compound & symmetry & theory & result \\
\hline
Cu$_{10}$MnO$_{16}$P$_{4}$Pd & P1, No. 1 & r2SCAN & unit cell volume (Z = 1) 382.1 Å³; volume per atom 11.94 Å³ \\
CsPbBr$_{3}$ (cesium lead bromide) & I4/mcm, No. 140 & r2SCAN-L & volume of the conventional unit cell 806.3 Å³; number of formula units Z 4 \\
AgGaHg$_{2}$Se$_{4}$ & I$\bar{4}$2m, No. 121 & PBEsol & cell volume V 425.6 Å³; number of formula units Z 2; volume per atom 26.60 Å³ \\
N$_{2}$SSn$_{2}$ & Immm, No. 71 & revPBE & unit-cell volume 183.4 Å³; number of formula units Z 2; volume per atom 18.34 Å³ \\
Mg$_{2}$S$_{3}$Sn & Immm, No. 71 & SevenNet-l3i5 (machine-learned potential) & conventional cell volume (12 atoms) 242.8 Å³; volume per atom 20.23 Å³ \\
Zr4PtSi4 & C2/m & PET-OMat-S (machine-learned potential) & cell volume (18 atoms) 313.0 Å³ \\
Mg2SSe & I-42d & PBEsol & volume of the unit cell 388.6 Å³; number of formula units Z 4 \\
Al$_{4}$Ga$_{4}$S$_{4}$SeTe$_{3}$ & P3m1, No. 156 & SevenNet-0+D3(BJ) (machine-learned potential) & cell volume V (16 atoms) 389.5 Å³; volume per atom 24.35 Å³ \\
GeSi9 & R3m & HSE06 & volume of the conventional unit cell (hexagonal axes) 610.8 Å³; number of atoms in the cell 30 \\
Mg2CuAgAs2 & Pm & r2SCAN & unit cell volume (Z = 4) 443.8 Å³ \\
orthorhombic aluminum tungstate & - & rVV10 & cell volume 1072 Å³; number of formula units Z 4 \\
AgCl$_{6}$KP & C2, No. 5 & PET-MAD-S 1.6 (machine-learned potential) & volume of the unit cell 500.8 Å³; number of formula units Z 2 \\
Ag$_{2}$GeHgS$_{2}$Te$_{2}$ & Fmm2, No. 42 & r2SCAN & unit cell volume (32 atoms) 885.9 Å³ \\
C$_{4}$InMn$_{12}$Zn$_{3}$ & Im$\bar{3}$m, No. 229 & PBE & unit cell volume 469.6 Å³; number of formula units Z 2 \\
HgS$_{4}$TeZn$_{4}$ & Cm, No. 8 & r2SCAN & unit cell volume 444.5 Å³; number of atoms in the cell 20; volume per atom 22.22 Å³ \\
kesterite copper zinc silicon sulfide & I$\bar{4}$, No. 82 & AM05 & unit cell volume (16 atoms) 282.9 Å³ \\
HfO$_{8}$W$_{3}$ & C222, No. 21 & r2SCAN & cell volume V 273.5 Å³; number of formula units Z 2 \\
spinel MgTe$_{4}$Y$_{2}$ & - & r2SCAN & volume of the conventional unit cell 1973 Å³; number of atoms in the cell 56 \\
HfIn$_{3}$ & I4/mmm, No. 139 & r2SCAN & conventional cell volume (16 atoms) 352.3 Å³ \\
Ag$_{2}$BeGa$_{2}$O$_{5}$ & R3m, No. 160 & r2SCAN & unit cell volume (hexagonal axes, 30 atoms) 327.6 Å³ \\
CaY2Ir9 & R-3m & r2SCAN & conventional cell volume (hexagonal axes, Z = 3) 632.5 Å³ \\
Mo$_{3}$O$_{12}$W & P1, No. 1 & PET-OMAD-S (machine-learned potential) & conventional cell volume (16 atoms) 215.5 Å³; volume per atom 13.47 Å³ \\
LaGaN2 & P212121 & r2SCAN & cell volume V (16 atoms) 230.1 Å³ \\
AsBa$_{3}$O$_{2}$PSe$_{6}$ & P3m1, No. 156 & vdW-DF-C09 & volume of the unit cell (13 atoms) 358.3 Å³; volume per atom 27.56 Å³ \\